r2SCAN predicts that BiO4Pd2 [I4_1/a, no. 88] has a 6s-projected local density of states at the Fermi level per eV per bismuth atom of 0.20, a 6p-projected local density of states at the Fermi level per eV per bismuth atom of 0.036, a 4d-projected local density of states at the Fermi level per eV per palladium atom of 0.95 and a 2p-projected local density of states at the Fermi level per eV per oxygen atom of 0.39. r2SCAN gives Sn2Ge2O7 [P-1] a me* at 8° from [1−1−1] of 0.95 mₑ, a me* at 6° from [110] of 1.3 mₑ and a me* at 23° from [1−11] of 3.6 mₑ. PBEsol gives CsKTeBr4I2 [I-4m2] a formation energy of -1.1 eV per atom. r2SCAN predicts that Sr2Pd2Ag3 [C2/m] has a formation energy of -0.4 eV per atom. r2SCAN gives N8Zr7 [P-1, no. 2] an occupation n_4d per Zr atom of 2.3, an occupied Zr 4d band centre relative to EF of -4.27 eV, an occupation n_2p per N atom of 4.1 and an occupied N 2p band centre relative to EF of -4.53 eV. r2SCAN+rVV10 gives C10H17Cl5ORuS2 [P-1, no. 2] a mean atoms-in-molecules (AIM) basin volume for Ru of 13.5 Å^3, a mean atoms-in-molecules (AIM) basin volume for H of 6.2 Å^3, a mean atoms-in-molecules (AIM) basin volume for C of 8.8 Å^3, a mean atoms-in-molecules (AIM) basin volume for O of 19.2 Å^3, a mean atoms-in-molecules (AIM) basin volume for S of 17.6 Å^3 and a mean atoms-in-molecules (AIM) basin volume for Cl of 30.1 Å^3. MACE-MPA-0 (machine-learned potential) predicts that the neutral point defect Va_Fe (next to 3 Fe and 7 Ga) in Fe5Ga7Sc [Cm, no. 8] (relative to the pure elements, supercell of 26 atoms) has an E_form of 1.0 eV. r2SCAN+U predicts that CaO12P3V2 [C2, no. 5] has a r.m.s. amplitude of vibration of calcium parallel to the a axis at 298 K of 0.119 Å, a u_rms(Ca) along b at 298 K of 0.117 Å, a u_rms of Ca along c at 298 K of 0.089 Å, a r.m.s. amplitude of vibration of vanadium parallel to the a axis at 298 K of 0.071 Å, a u_rms(V) along b at 298 K of 0.072 Å and a u_rms of V along c at 298 K of 0.064 Å. r2SCAN gives VO(AsO4) (vanadyl arsenate) [Pnma, no. 62] a density of 3.77 g/cm^3, a decomposition energy (negative if stable) of -17 meV per atom and an E_coh per atom of 4.97 eV per atom. PBEsol gives Br2I4NaRb2Rh [C2/m, no. 12] (at a pressure of 1 GPa) (remark: doubtful) a mean high-frequency relative permittivity of 4.758 and a directionally averaged long-wavelength refractive index of 2.181. r2SCAN predicts that BiF6LiRb [P-31c, no. 163] has a mean Bader charge on rubidium atoms of 0.94 e, a mean Bader charge on lithium atoms of 0.92 e, a mean Bader charge on bismuth atoms of 2.53 e and a mean Bader charge on fluorine atoms of -0.73 e. HSE06 with spin–orbit coupling gives mobile electrons in Ag2O4SiZn [I-4, no. 82] a Seebeck coefficient S at T = 600 K and doping concentration 1e+18 cm⁻³ of -452 μV/K, a Seebeck coefficient S at T = 600 K and doping concentration 1e+19 cm⁻³ of -258 μV/K and a Seebeck coefficient S at T = 600 K and doping concentration 1e+20 cm⁻³ of -96 μV/K. r2SCAN predicts that In2Ga2N3As [R3m] has a lattice constant a of 3.555 Å and a length of lattice vector c of 35.25 Å. r2SCAN+rVV10 predicts that Cr5B3 (001) grown on tetragonal HfO2 (001) has a d_min (film–substrate) of 1.86 Å and an interface dipole of -0.33 eV. r2SCAN predicts that the neutral point defect Al_Rh in AlCoRhRu [P3m1, no. 156] (36-atom host supercell) has a density of states within about 0.4 eV of the Fermi energy of 0.677 states/eV per atom, a spin polarisation of the electronic states near the Fermi level of -19.20 % and a maximum spin magnetic moment on a single atom of 2.132 μ_B. PBEsol gives a (001) slab of Ca2NH (dicalcium nitride hydride) [Fd-3m, no. 227] (12.5-Å-thick slab) a surface ionization potential of 3.1 eV. r2SCAN gives C4LaSr [C2/m, no. 12] a smallest principal plasma frequency ħω_p of 2.65 eV, a second-highest principal plasma energy divided by the highest of 0.84, an α_sol (flat surface) of 51 %, a visible light transmittance of a film 10 nm thick of 95 %, a Q_LSP (−ε′/ε″) at 633 nm of 0.86 and a reflectance R at λ = 633 nm of 34 %. r2SCAN predicts that Ac2Ca3O14Sb3 [C2/m, no. 12] has a bandgap calculated with spin–orbit coupling (SOC) of 0.00 eV. r2SCAN+U gives Cu3O12Ta4 [Im-3, no. 204] a density of 8.47 g/cm^3, a decomposition energy (negative if stable) of 23 meV per atom and a N(EF) of 0.40 per eV per atom. r2SCAN gives Cs2Cu5NiSe6 [P-4m2, no. 115] a net magnetic moment μ of 0.0 μB per atom. HSE06 gives AsHgP [C222_1, no. 20] a calculated bandgap of 0.9 eV. r2SCANh predicts that Ca3NSb [Pm-3m, no. 221] has a calculated direct band gap of 1.22 eV, a bandgap calculated with spin–orbit coupling (SOC) of 1.10 eV, a density of 3.73 g/cm^3 and a decomposition energy (negative if stable) of -144 meV per atom. HSE06 predicts that AgCuInSc [F-43m, no. 216] ((001) biaxial strain, ε∥ = +2%, ε⊥ = 0) has a lowest zone-center optical phonon frequency (negative if imaginary) of 93.28 cm^-1. r2SCAN+rVV10 gives BrH2Tb [R-3m, no. 166] (at T = 300 K) a phonon frequency below which 50% of the heat is carried of 70 cm^-1 and a phonon frequency below which 90% of the heat is carried of 138 cm^-1.